orthorhombic BaMgPtGa₂ (space group Imm2) | DFT-r2SCAN | real part of the dielectric function at 633 nm: -10 | ε″(633 nm): 20
rhombohedral Cd₃ZnSe₂Te₂ (space group R3m) | DFT (LDA) | c33: 90.29 GPa | c44: 13.30 GPa | Hill-averaged Poisson ratio: 0.377 | v_L (polycrystal): 3.639 km s⁻¹ | isotropic aggregate V_S: 1.618 km s⁻¹ | elastic Debye temperature θ_D: 178.5 K
triclinic Bi₄Ta₂O₁₁ (space group P1̄), holes | r2SCAN + SOC (remark: The holes are so heavy that they may hop rather than move in bands, which the calculation assumes) | thermoelectric power (TEP) at 600 K with doping of 1e+18 per cubic centimetre: 758 μV/K | thermoelectric power (TEP) at 600 K with doping of 1e+19 per cubic centimetre: 559 μV/K | thermoelectric power (TEP) at 600 K with doping of 1e+20 per cubic centimetre: 361 μV/K | thermoelectric power (TEP) at 600 K with doping of 1e+21 per cubic centimetre: 161 μV/K
monoclinic PdTeO₃ (space group C2/m) | r2SCAN+rVV10 | energy above hull (E_hull): 98 meV/atom | cohesion energy: 3.92 eV atom⁻¹ | ρ_calc: 6.17 g/cm3 | ΔH_f (incl. SOC): -0.810 eV atom⁻¹